According to r2SCAN, intrinsic part, bands filled at 300 K, TlBi2AuTe4 (R-3m) has a spin-Hall conductivity (SHC) at the r²SCAN level of -7 ħ/e S/cm and a σSH (r2SCAN, spin ∥ spin current) of 33 ħ/e S/cm.